Calculated properties

P4/nmm SnO(001) on Cmcm Ta3N5(110) by r²SCAN+rVV10 with HSE06 band edges -> valence band discontinuity ΔE_v (positive if higher in the film) 1.73 eV, conduction band discontinuity ΔE_c (positive if higher in the film) -0.27 eV
Zr3Si (P42/n), at 300 K by r2SCAN -> ω at 50% κ_ph accumulation (100 nm grains) 70 cm-1, ω at 90% κ_ph accumulation (100 nm grains) 119 cm-1
Cs3NdTm2Se6 (C2/m) by r²SCAN+rVV10 shifted to the HSE06 gap -> refractive index at 589 nm normal to the ab plane 2.36, refractive index n_b at 589 nm 2.46, refractive index along the a axis at 589 nm 2.46
tellurite (TeO2), interstitial Li (Li_i) by r²SCAN+rVV10 with HSE06 band edges (remark: further charges may be stable) -> 0–0 transition energy for hole capture starting from charge state 0 2.95 eV, structural relaxation energy after a defect of charge 0 captures a hole 1.69 eV, average phonon energy for hole capture in charge state 0 43 meV, lower-bound Huang-Rhys factor for capture of a hole by the defect with charge 0 39.5, classical barrier height E_b for nonradiative h⁺ capture at q = 0 0.23 eV, emission maximum assuming radiative hole capture by a center of charge 0 1.26 eV
monoclinic VAlGa2O6 (C2/c, monoclinic) by r²SCAN+U -> stiffness matrix element C11 314 GPa, stiffness matrix element C12 121 GPa, stiffness matrix element C13 132 GPa, stiffness matrix element C22 343 GPa, stiffness matrix element C23 132 GPa, stiffness matrix element C33 351 GPa
monoclinic ordered Sr1.5Ca0.5CuO3 (Cm, monoclinic), at a temperature of 600 K by r2SCAN -> κ_L,a 3.0 W m⁻¹ K⁻¹, κ_L along b 3.5 W m⁻¹ K⁻¹, c-axis lattice thermal conductivity 2.4 W m⁻¹ K⁻¹
columbite Nb2CoO6, at a temperature of 600 K by r²SCAN+U -> intragrain lattice thermal conductivity along a for a grain size of 100 nm 2.4 W m⁻¹ K⁻¹, intragranular κ_lat along the b axis (grain size 100 nm) 2.3 W m⁻¹ K⁻¹, lattice thermal conductivity along the c axis within a single 100 nm grain 3.4 W m⁻¹ K⁻¹
orthorhombic InZn5Pt6 (Immm, orthorhombic) by r2SCAN -> resistivity–mean free path product along the worst axis 16.6 ×10⁻¹⁶ Ω m²
Sc5Si3 (10-10) [P63/mcm] on SrSnO3 (001) [Pnma] by r²SCAN+rVV10 -> shortest distance across the interface 2.04 Å, interface dipole Δ -0.305 eV
CaAg2Ga3 (C2/m) by r2SCAN -> N_3d(E_F) of Ca in states/(eV·Ca atom) 0.37, N_4d(E_F) of Ag in states/(eV·Ag atom) 0.068, N_4s(E_F) of Ga in states/(eV·Ga atom) 0.063, N_4p(E_F) of Ga in states/(eV·Ga atom) 0.35
monoclinic TaAg3Ca2O6 (C2/m, monoclinic), free carriers (electrons) by HSE06 + SOC -> maximum power factor divided by relaxation time at 900 K with a Seebeck coefficient magnitude of at least 100 μV/K 24 ×10¹⁰ W/(m K² s)
delafossite AgScO2 (R-3m), O vacancy, in equilibrium with the phases into which the crystal would decompose by r²SCAN with HSE06 band edges (remark: further charges may be stable) -> defect formation energy ΔH_D,q (q = +2, E_F = E_V) 1.37 eV, defect formation energy ΔH_D,q (q = +1, E_F = E_V) 2.42 eV, defect formation energy ΔH_D,q (q = 0, E_F = E_V) 4.10 eV
orthorhombic K2BaCuN6O12 (Fmmm, orthorhombic) by r2SCAN -> electron m* (∥ a) 1.9 m₀, electron effective mass along the b axis 2.4 m₀
rhombohedral HgNa6F12 (R-3, rhombohedral) by HSE06 -> computed bandgap energy 0.0 eV
monoclinic Ag3Cl5 (C2/m, monoclinic), uniaxial strain ε = +2% along [010] by r2SCAN -> cell parameter a 11.20 Å, b 6.223 Å, c-axis length 7.906 Å, crystal density 4.223 g/cc, mean nearest-neighbour (NN) spacing 2.458 Å, shortest Ag–neighbor distance in the first coordination shell 2.451 Å
tetragonal ScCuS2 (I-42d, tetragonal), applied [001]–[110] shear of +3.38% by PBEsol -> lowest optical phonon frequency at Γ (imaginary shown as negative) 57.39 cm-1, average high-frequency dielectric constant 8.701, n_∞ (orientational average) 2.950
TiRh2Zn (Pmmm) by HSE06 -> atomic volume 14 Å³/atom
CaMgS2 (Cmcm) by r2SCAN -> distance to the convex hull 96 meV atom⁻¹, cohesive energy per atom 4.40 eV per atom, crystal density 2.39 g/cc
fluorite CaF2, interstitial H (H_i) by r²SCAN with HSE06 band edges -> (-/+) charge transition level above the VBM 5.86 eV, (-/+) charge transition level below the CBM 3.59 eV
tetragonal SnGaCoLa2 (P4/mmm, tetragonal) by r2SCAN -> density of states at the Fermi level with spin-orbit coupling 0.48 per eV per atom
monoclinic Ba2H2Br3Cl (Pm, monoclinic) by PBEsol -> hole effective mass (harmonic mean over directions) 1.026 m₀, Voigt–Reuss–Hill shear modulus 10.49 GPa, E_Hill 28.13 GPa, highest Γ-point phonon frequency of the simulation cell 4125 cm-1, mixing enthalpy with respect to P2/m BaHBr2 and P2/m BaHCl2 6.926 meV atom⁻¹, Poisson's ratio (Hill) 0.340
BaSn(PO4)2 (C2/m), Sb on Sn's site by HSE06 -> (-/+) charge transition level above the VBM 3.70 eV, (-/+) charge transition level below the CBM 2.24 eV
tetragonal V8N (P42/mnm, tetragonal), at a temperature of 600 K by r2SCAN (remark: metallic, and in good metals electrons carry most of the heat; the lattice part leaves out scattering by electrons, so may be too high) -> κ_ph 19 W m⁻¹ K⁻¹, lattice thermal conductivity κ_l in the absence of isotopic disorder 19 W m⁻¹ K⁻¹, lattice thermal conductivity of a polycrystal with 100 nm grains 14 W m⁻¹ K⁻¹, lattice thermal diffusivity α_L 5.9 mm²/s, isochoric volumetric heat capacity 3.20 MJ/(m³ K), heat-capacity-weighted anharmonic linewidth-to-frequency ratio in percent 0.65
wurtzite GaP (P63mc), electrons by HSE06 + SOC -> thermoelectric power at 600 K and a carrier density of 1e+18 cm⁻³ -699 uV/K, thermoelectric power at 600 K and a carrier density of 1e+19 cm⁻³ -501 uV/K, thermoelectric power at 600 K and a carrier density of 1e+20 cm⁻³ -305 uV/K, thermoelectric power at 600 K and a carrier density of 1e+21 cm⁻³ -122 uV/K
Cu3NiO6 (Cmmm) by r²SCAN+U -> mean interband ε″ (800–2500 nm) 13
cubic GaLa3O (Pm-3m, cubic) by r²SCAN+rVV10 -> La–O nearest-neighbor distance 2.49 Å, La–Ga nearest-neighbor distance 3.53 Å
MoSi2-type Ti2Pd (I4/mmm), -2.25% uniaxial strain along [100] by rev-vdW-DF2 (remark: without LO-TO splitting) -> highest-frequency Γ mode without LO–TO splitting 312 cm-1
BaHf2F11 (Ibam), (010) surface, ending in F over 2 F by r2SCAN -> E_surf 0.3 J m⁻²
orthorhombic Pd2BaGe2 (Cmcm, orthorhombic) by r2SCAN (remark: metallic, and in good metals electrons carry most of the heat) -> B/G ratio 2.35, longitudinal acoustic velocity 3.52 km s⁻¹, shear-wave speed c_s 1.84 km s⁻¹, mean sound speed 2.05 km s⁻¹, θ_D 214 K, minimum lattice thermal conductivity κ_min 0.49 W m⁻¹ K⁻¹
rhombohedral ordered Hg0.2Cd0.8Te (R3m, rhombohedral) by r²SCAN + SOC (remark: The undoped crystal's own electrons and holes change the coefficient by 10 μV/K or more up to 10¹⁸ per cm³ at 600 K and up to 10¹⁹ at 900 K, and the second set's often at heavier doping and lower temperature too. Those values, of which some even have their sign reversed, hang on the gap, and on giving electrons and holes the same relaxation time. r2SCAN usually makes a gap too narrow. HSE06 gives these bands a gap of 0.75 eV) -> n_i(300 K) 7.2e+14 per cm³, n_i(600 K) 1.2e+17 per cm³, n_i(900 K) 9.6e+17 per cm³
tetragonal ordered TiPtSn0.25Si0.75 (I-42m, tetragonal) by HSE06 -> computed bandgap energy 1.6 eV
tetragonal In2TeS2 (I41md, tetragonal) by r²SCAN+rVV10 and r²SCAN -> peak center of the strongest Raman line 177 cm-1, percentage share of the strongest Raman line in the spectrum's area 47, scattering efficiency of the strongest Raman line 2200 ×10⁻⁹ per cm per sr, Raman efficiency summed over all modes 4700 ×10⁻⁹ per cm per sr, average electronic contribution to the dielectric constant 5.52